First-principles data

At the r²SCAN+U level, RbRaUO4 in I4mm shows a heat of formation of -3.10 eV atom⁻¹.
At the AM05 level, Mg2AgGaTe4 in I-42m (+1.5% uniaxial strain parallel to [001]) shows a lowest zone-center optical phonon frequency (negative if imaginary) of 43.60 cm^-1.
At the the study of doping limits (r²SCAN+rVV10, against HSE06's band edges) level, SnGeSe2 in R3m shows a p-type doping limit above the VBM of -0.55 eV and a depth of the n-type pinning level below the bottom of the conduction band of 0.44 eV.
At the r²SCAN with HSE06 band edges level, C at the O position in corundum-type gallia (under the most favorable growth conditions for the defect) shows a formation energy at the VBM for charge state +2 of -0.42 eV, a formation energy at the VBM for charge state -1 of 7.86 eV and a formation energy at the VBM for charge state -2 of 11.84 eV.
According to G0W0@r²SCAN, CuCrO2 in R-3m (start: r²SCAN) has a G₀W₀(r²SCAN) bandgap of 2.67 eV, a minimum direct quasiparticle gap within a single spin channel (G_0W_0, r²SCAN starting point) of 2.92 eV, a CBM spin splitting (G0W0, r²SCAN starting point) of 0.00 eV and a spin splitting ΔE_VBM (G₀W₀/r²SCAN) of 0.00 eV. Experimentally, it has a band gap of 3.2 eV.
According to r²SCAN+rVV10, KPrTe4 in P4/nbm (at 300 K) has a phonon frequency below which 50% of the heat is carried of 32 cm^-1 and a phonon frequency below which 90% of the heat is carried of 77 cm^-1.
According to r2SCAN, MgHgSi2P4 in I-4 has a number of 5d electrons per mercury atom in filled states of 9.9, a normalized first moment of the occupied Hg 5d projected density of states about the VBM of -6.71 eV, a number of 3p electrons per silicon atom in filled states of 2.4, a number of 3p electrons per phosphorus atom in filled states of 4.1 and a normalized first moment of the occupied P 3p projected density of states about the VBM of -2.67 eV.
At the r2SCAN level, BaSrZnN2 in I4mm shows an EFG Vzz (Ba) of 21.3 ×10²¹ V/m², a Ba quadrupolar asymmetry parameter ηQ of 0.00, an absolute value of the nuclear quadrupole coupling constant of barium of 122 MHz, a max. NQR freq. (Ba) of 60.8 MHz, an EFG Vzz (Sr) of 6.27 ×10²¹ V/m² and a Sr quadrupolar asymmetry parameter ηQ of 0.00.
At the r2SCAN level, Ba2CaMnN4 in Pbca shows a total magnetic moment per atom of 0.12 μ_B/atom.
At the HSE06 level, C20H18N4O12S2 in P-1 shows a calculated E_gap of 3.46 eV.
According to r²SCAN+rVV10, Ho2CdS4 in Fd-3m has a cell volume per atom of 24.7 A^3/atom.
According to HSE06+D3, HfP2O6F2 in P-3m1 has a lowest zone-center optical phonon frequency (negative if imaginary) of 49.75 cm^-1.
According to PBEsol+D3, C18H10Cl2N2O4 in P21/c (at 6 GPa) has a calculated E_gap of 0.00 eV.
According to phonons at Γ and the response to a field (r²SCAN), orthorhombic lithium selenogallate has a static permittivity entered in the AMSET transport calculation of 7.9 and an effective polar optical phonon energy ħω_po of 36 meV.
At the HSE06 + SOC level, Ba2ZrTaS6 in P21/c shows a Seebeck coefficient α at room temperature without doping of -9 uV/K, a Seebeck coefficient α at 600 K without doping of -18 uV/K and a Seebeck coefficient α at 900 K without doping of -27 uV/K.
According to r2SCAN, RbPbClF2 in Cmcm has a distance to the convex hull of 11 meV/atom, an E_coh of 3.74 eV atom⁻¹, a mass density of 5.26 g/cc and a formation energy per atom including spin-orbit coupling of -2.345 eV atom⁻¹.
At the r2SCAN level, SrMgAsF in P4/nmm (calculated at 300 K) shows a phonon frequency below which 50% of the heat is carried of 67 cm^-1 and a phonon frequency below which 90% of the heat is carried of 245 cm^-1.
According to r²SCAN+rVV10, PdSnBi in F-43m has an absorptive part of the interband relative permittivity at 0.5 eV of 40, an absorptive part of the interband relative permittivity at 0.75 eV of 23, an absorptive part of the interband relative permittivity at 1 eV of 27, an absorptive part of the interband relative permittivity at 1.25 eV of 35, an absorptive part of the interband relative permittivity at 1.5 eV of 30 and an absorptive part of the interband relative permittivity at 2 eV of 18.
At the r2SCAN level, TiMoPd6 in Pmm2 (remark: metallic, and in good metals electrons carry most of the heat) shows a bulk-to-shear modulus ratio of 3.04, a longitudinal acoustic velocity of 5.25 km/s, a transverse wave speed cT of 2.51 km/s, a vm of 2.83 km/s, a Debye characteristic temperature of 343 K and a κL,min of 0.95 W/(m K).
According to HSE06, a Sc antisite on the K site in KScO2 in R-3m has a (+2/+1) double donor level above the valence band of 4.24 eV, a (+2/+1) double donor level below the conduction band of 1.12 eV, a (+1/0) donor level above the valence band of 4.79 eV, a (+1/0) donor level below the conduction band of 0.58 eV, a (0/-1) acceptor level above the valence band of 5.32 eV and a (0/-1) acceptor level below the conduction band of 0.04 eV.
At the HSE06 level, Cd3Zn2STe4 in Cm shows a cell volume per atom of 30.5 A^3/atom.
At the r²SCAN+rVV10 level, Ba2ZnSbO6 in Fm-3m shows a modulus of rigidity (G) of 44 GPa and a modulus of elasticity of 118 GPa.
According to r2SCAN, alpha-beryllia (calculated at 300 K) has a 3rd-order/2nd-order force ratio in percent for thermal displacements with classical statistics of 12, a four-phonon share of heat-carrying phonon scattering in per cent of 5 and a wave-like tunneling share of κL in percent of 0.00.
At the r2SCAN level, MnIrSi in P-62m shows an unscreened intraband plasma energy of 3.61 eV, a smallest principal Drude plasma energy ħω_p of 2.54 eV, a first (lowest) plasmon energy of 22.10 eV, a percentage of solar radiation absorbed by an opaque slab of 48 %, a light transmittance τv of a 10 nm layer of 28 % and a hyperbolic window width of 0.00 eV.